DFT results

| formula | symmetry | method | result |
|---|---|---|---|
| Ta2Se | P4/nmm | r2SCAN | volumetric mass density 12.50 g/cm^3; energy above the convex hull of competing phases 0 meV per atom; cohesive energy Ec 6.67 eV atom⁻¹; N(EF) 0.68 per eV per atom |
| Y3TiN4 | Pm-3m | PET-OMAD-S (machine-learned potential) | isotropic shear modulus μ (Hill approximation) 139.6 GPa; E_Hill 329.1 GPa; highest Gamma-point phonon wavenumber of the calculated cell 511.1 cm⁻¹; polycrystalline Poisson's ratio ν (Hill average) 0.178; longitudinal sound speed in the polycrystalline material 7.784 km/s; polycrystalline transverse sound velocity 4.871 km/s |